First-principles data

Crystal, Symmetry, Case, Theory, Remark, Result
CuSbO3F, "P-1, No. 2", -, r²SCAN+U, -, "sizes of spin moments (with spin-orbit coupling, Cu) 0.71 μB"
γ-Y2Si2O7, P21/c, Mg on Y's site, r²SCAN with HSE06 band edges, further charges may be stable, emission width at 300 K (electron capture at charge 0) 0.81 eV
bcc tantalum(110) deposited on fcc silver(110), -, -, r²SCAN+rVV10, -, work of separation 3.01 J/m²; shortest distance across 2.72 Å; contact potential 0.701 eV
SrNi, P63/mmc, -, SevenNet-0 (machine-learned potential), -, volume 24.9 Å³/atom
ZrPd3Au4 intermetallic, "Immm, No. 71", -, r2SCAN meta-GGA, -, elastic constant (C44) 43.1 GPa; elastic constant (C55) 63.7 GPa; elastic constant (C66) 77.8 GPa
dysprosium copper manganese oxide (DyCu3Mn4O12), "Im-3, No. 204", -, HSE06 hybrid DFT, 4f moments left out, sizes of the largest moments within atomic spheres (Mn) 2.90 μB; sizes of the largest moments within atomic spheres (Cu) 0.72 μB
barium copper scandium oxide (Ba3Cu3Sc4O12), "I4/mcm, No. 140", -, r2SCAN meta-GGA, -, shear modulus 69.7 GPa; Young's modulus 178 GPa; Poisson ratio 0.28; density 5.44 g/cm³; hydrostatic bulk modulus 134 GPa; universal anisotropy index 0.10
TaW3 intermetallic, "Immm, No. 71", "(100)-oriented surface, 9.5 Å film", SOGGA, doubtful: it includes the strain energy of another functional's geometry, surface energy 4.42 J/m2
RbBiSiTe4, "P21/m, No. 11", -, r²SCAN+rVV10, -, formation energy -0.44 eV/atom
Rb3Dy2ErS6, C2/m, -, r²SCAN+rVV10, -, formation energy -2.18 eV/atom
tantalum niobium silicide (TaNb5Si4), "P4/m, No. 83", -, HSE06 hybrid DFT, -, calculated band gap 0.00 eV
gallium aluminum oxide (Ga3AlO6), "P-1, No. 2", holes in the valence band, HSE06 + SOC, -, highest power factor over relaxation time (300 K) 20 ×10¹⁰ W/(m K² s); highest power factor over relaxation time (600 K) 27 ×10¹⁰ W/(m K² s); highest power factor over relaxation time (900 K) 28 ×10¹⁰ W/(m K² s)
sodium copper cadmium sulfide (NaCuCdS2), "P3m1, No. 156", at 4.5 GPa, r2SCAN meta-GGA, -, volume 18.5 Å³/atom
NaFe2Mo2O8(OH)·H2O, "Cm, No. 8", -, r²SCAN+U, -, energy above hull 14 meV/atom; density 3.91 g/cm³
BaSb2S4, "P21/c, No. 14", -, r2SCAN meta-GGA, -, r2SCAN gap without the coupling 1.76 eV
EuC6, P63/mmc, -, r2SCAN meta-GGA, -, states at the Fermi level 0.24 per eV per atom
Hf2ON2, "P1, No. 1", -, r2SCAN meta-GGA, -, elastic constant (C44) 110 GPa; elastic constant (C55) 104 GPa; elastic constant (C66) 106 GPa; elastic constant (C14) -1.6 GPa; elastic constant (C15) -0.6 GPa; elastic constant (C16) 2.0 GPa
calcium magnesium fluoride (Ca4MgF10), "I4/m, No. 87", -, r2SCAN meta-GGA, -, nearest neighbours (Mg–F) 2.22 Å; nearest neighbours (Ca–F) 2.32 Å
KNa2O(OH), "I4mm, No. 107", "C incorporated on the O sublattice (C_O), site 2a at 0 0 0.36", r²SCAN with HSE06 band edges, -, emission width at 300 K (hole capture at charge -1) 0.62 eV
ZrPdAuAl intermetallic, "P63mc, No. 186", -, r2SCAN meta-GGA, -, "electrons per atom (filled shells, Zr 4d) 2.9; band centre from the Fermi level (filled shells, Zr 4d) -2.69 eV; electrons per atom (filled shells, Pd 4d) 9.2; band centre from the Fermi level (filled shells, Pd 4d) -3.95 eV; electrons per atom (filled shells, Au 5d) 9.5; band centre from the Fermi level (filled shells, Au 5d) -5.85 eV"
Y6SnSi2Te3, "C2/m, No. 12", -, r²SCAN+rVV10, -, shear modulus 39.2 GPa; Young's modulus 97.5 GPa; Poisson ratio 0.24; density 5.37 g/cm³; hydrostatic bulk modulus 62.9 GPa; universal anisotropy index 0.94
rubidium lithium cadmium oxide (RbLiCd3O4), "Cm, No. 8", "(010)-oriented surface, 7.3 Å film", r2SCAN meta-GGA, doubtful: it includes the strain energy of another functional's geometry, surface energy 0.83 J/m2
Ta6MoFe5 intermetallic, "Cmmm, No. 65", -, r2SCAN meta-GGA, -, resistivity times mean free path along worst axis 17.1 ×10⁻¹⁶ Ω m²; spin polarisation of current 21 %
CdHgMg2SSe3, "Cm, No. 8", -, HSE06 hybrid DFT, -, formation energy -0.97 eV/atom